Computed values

With optB86b-vdW, we obtain for ZrCl (P-3m1) a cell volume of 87.76 Å³ and a number of atoms in the cell of 4.